Simulation summary

According to r²SCAN, TaNbB4 (Immm) has an interband ε2 at 3 eV of 6.7 and an interband ε2 at 5 eV of 9.9.
At the r²SCAN level, Hf4PS5 (C2/m) shows an interband ε2 at 3 eV of 6.2 and an interband ε2 at 5 eV of 6.2.
According to r²SCAN, Nb3Au2 (I4/mmm) has an interband ε2 at 0.5 eV of 43, an interband ε2 at 0.75 eV of 44, an interband ε2 at 1 eV of 36, an interband ε2 at 1.25 eV of 32, an interband ε2 at 1.5 eV of 31 and an interband ε2 at 2 eV of 26.
At the r²SCAN+rVV10 level, Rb3Ag2MgBr9 (P-3m1) shows an interband ε2 at 0.5 eV of 21, an interband ε2 at 0.75 eV of 11, an interband ε2 at 1 eV of 11, an interband ε2 at 1.25 eV of 3.1, an interband ε2 at 1.5 eV of 1.5 and an interband ε2 at 2 eV of 1.8.
At the r²SCAN level, YCo2Al (Pmma) shows an interband ε2 at 3 eV of 15 and an interband ε2 at 5 eV of 6.6.
At the r²SCAN level, TiPdCu2 (Pmmn) shows an interband ε2 at 0.5 eV of 41, an interband ε2 at 0.75 eV of 35, an interband ε2 at 1 eV of 23, an interband ε2 at 1.25 eV of 32, an interband ε2 at 1.5 eV of 29 and an interband ε2 at 2 eV of 22.
According to r²SCAN, Sc2RhZn (Fm-3m) has an interband ε2 at 3 eV of 9.4 and an interband ε2 at 5 eV of 12.
At the r²SCAN level, Ca4Au3Ge (I4/mmm) shows an interband ε2 at 3 eV of 4.9 and an interband ε2 at 5 eV of 4.6.